Ti9N (space group P63/mcm) was studied in DFT-r2SCAN, where its volumetric mass density equals 4.63 g/cm3, its energy relative to the most stable decomposition products equals 18 meV/atom, its cohesive energy of the solid equals 5.11 eV/atom and its density of states at the Fermi level equals 0.73 per eV per atom.